{"formula": "UAl2", "sg": "Fd-3m", "case": "+2% uniaxial strain along [001]", "xc": "r2SCAN", "remark": "doubtful", "strain energy Es [meV/atom]": 3.841, "uniaxial stress (tension positive) [GPa]": 3.275}
{"formula": "Sc4Al3Sn", "sg": "Pmm2, #25", "xc": "r2SCAN", "per-atom electron population of the occupied Sc(3d) states": 1.8, "scandium 3d band centre (filled states only, Fermi level at zero) [eV]": -1.25, "per-atom electron population of the occupied Al(3p) states": 2.6, "aluminum 3p band centre (filled states only, Fermi level at zero) [eV]": -2.06, "per-atom electron population of the occupied Sn(5s) states": 1.3, "tin 5s band centre (filled states only, Fermi level at zero) [eV]": -7.86}
{"formula": "amorphous Ge32Sb16Se31Te21", "xc": "r2SCAN+rVV10", "remark": "a learned potential made the glass", "density d [g/cm3]": 5.25}
{"formula": "Y2CuAgSn", "sg": "Amm2, #38", "case": "under 6 GPa pressure", "xc": "vdW-DF3-opt2", "volume [A^3/atom]": 20.5}
{"formula": "CsNaGeF6", "sg": "Pbcm, #57", "xc": "r2SCAN", "ε_inf": 2.00, "ε0 − ε∞": 3.78, "refractive index (RI)": 1.42, "linear birefringence": 0.004, "optical reflectivity at photon energies below Eg": 0.030, "electronic polarisability [Å³ per formula unit]": 8.63}
{"formula": "BaBi2O6", "sg": "Fddd, #70", "xc": "r2SCAN", "mean Bader charge on barium atoms [e]": 1.71, "mean Bader charge on bismuth atoms [e]": 2.57, "mean Bader charge on oxygen atoms [e]": -1.14}
{"formula": "Sr2Zr7O16", "sg": "R-3, #148", "xc": "r2SCAN", "bulk-to-shear modulus ratio": 2.03, "longitudinal sound velocity [km/s]": 7.46, "transverse sound velocity [km/s]": 4.07, "average sound velocity [km/s]": 4.54, "θD [K]": 578, "κph,min [W/m-K]": 1.6}
{"formula": "Mg6NPSb2", "sg": "Fm-3m, #225", "xc": "PBEsol", "min. optical phonon freq. at Γ (imag. as negative) [cm⁻¹]": -76.01, "birefringence (ne − no)": 0.000}
{"formula": "BaNi5Sn2", "sg": "Immm", "xc": "r2SCAN", "electronic density of states at the Fermi level N(EF) [per eV per atom]": 0.93}
{"formula": "FeGa2AlN4", "sg": "P21, #4", "xc": "r2SCAN", "volume [A^3/atom]": 11.2}
{"formula": "Nd4O5Te", "sg": "P-3m1, #164", "xc": "HSE06", "ρ_calc [g/cm3]": 7.20, "ΔE vs. competing phases [meV/atom]": 75}
{"formula": "W on ZnSe(110)", "xc": "r2SCAN", "energy per unit interface area [J m-2]": 2.21}
{"formula": "C16H12CoN2O6", "sg": "P21/c, #14", "xc": "r2SCAN+rVV10", "magnetic polarization J [T]": 0.097}
{"formula": "Nb4GaC2N", "sg": "P-6m2, #187", "xc": "r2SCAN", "Nb 4d partial density of states at the Fermi level per eV per Nb atom": 0.66, "Ga 4s partial density of states at the Fermi level per eV per Ga atom": 0.043, "Ga 4p partial density of states at the Fermi level per eV per Ga atom": 0.30, "C 2p partial density of states at the Fermi level per eV per C atom": 0.11, "N 2p partial density of states at the Fermi level per eV per N atom": 0.15}
{"formula": "KSb2Se4", "sg": "P-1, #2", "case": "neutral Se_Sb defect (5-fold site), 28 atoms/cell", "xc": "r2SCAN", "cell spin magnetic moment [Bohr magnetons]": 0.999, "largest atomic spin magnetic moment [Bohr magnetons]": 0.285}
{"formula": "TlPuSn2Cl8", "sg": "P-1, #2", "xc": "r2SCAN+U", "per-atom electron population of the occupied Sn(5s) states": 1.9, "DOS-weighted average of E − E_VBM over occupied Sn 5s states [eV]": -4.67, "per-atom electron population of the occupied Sn(5p) states": 1.3, "per-atom electron population of the occupied Cl(3p) states": 5.4, "DOS-weighted average of E − E_VBM over occupied Cl 3p states [eV]": -2.60}
{"formula": "Al4C3(0001) with a hexagonal La(0001) overlayer", "xc": "r2SCAN+rVV10 with HSE06 band edges", "remark": "this method failed a lab check: a barrier's change between two metals on one substrate", "electron Schottky barrier [eV]": 0.33, "hole Schottky barrier [eV]": 1.82}
{"formula": "PbHfS3", "sg": "R-3, #148", "xc": "HSE06", "heat of formation [eV/atom]": -1.23}
{"formula": "LaRh3GeB", "sg": "Cmcm, #63", "xc": "r2SCAN", "heat of formation [eV/atom]": -0.78}
{"formula": "CuNbS3", "sg": "Pnma, #62", "case": "Nb_i defect", "xc": "r2SCAN with HSE06 band edges", "remark": "further charges may be stable", "charge-state transition level (5+/4+) referenced to the VBM [eV]": 0.25, "charge-state transition level (5+/4+) under the CBM [eV]": 0.76, "charge-state transition level (4+/3+) referenced to the VBM [eV]": 0.52, "charge-state transition level (4+/3+) under the CBM [eV]": 0.49}
{"formula": "Y3TaO7", "sg": "P-1, #2", "xc": "r2SCAN", "E above hull [meV/atom]": 0.0, "energy of cohesion [eV/atom]": 7.37, "ρ_calc [g/cm3]": 6.37, "formation enthalpy with spin-orbit coupling [eV/atom]": -3.716}
{"formula": "SrCuSF", "sg": "P4/nmm, #129", "xc": "PBEsol+D3(BJ)", "effective mass of electrons [m₀]": 0.33}
{"formula": "ScCrMn", "sg": "Amm2, #38", "xc": "G0W0 from r2SCAN", "G0W0 quasiparticle lifetime of electrons 2 eV above the Fermi level [fs]": 3.6, "G0W0 electron inelastic mean free path at 2 eV [nm]": 0.2, "G0W0 electron inelastic mean free path at 5 eV [nm]": 0.2, "G0W0 hole lifetime at 2 eV [fs]": 4.7, "inelastic mean free path (IMFP) of 2 eV holes from G₀W₀ [nm]": 0.3}
{"formula": "In2Ga2AsP3", "sg": "P3m1", "xc": "rev-vdW-DF2", "volume [A^3/atom]": 23.9}